Calculated properties

With r²SCAN, we obtain for TaAl3 in I4/mmm, No. 139 a bare Drude plasma energy of 4.32 eV, a smallest principal value of unscreened ħω_p of 3.32 eV, an energy of the lowest plasmon mode of 17.90 eV, a solar absorptivity of the opaque material of 42 %, a fraction of daylight transmitted by a 10-nm-thick film of 21 % and a width of the hyperbolic region of 0.00 eV.

With r²SCAN, we obtain for Ti2NbRh in P4/mmm a formation energy of -0.45 eV per atom.